Calculated properties

Li4OBrI [I4mm]
functional: PBEsol
directionally averaged long-wavelength refractive index: 1.973
signed birefringence (nε − nω): -0.025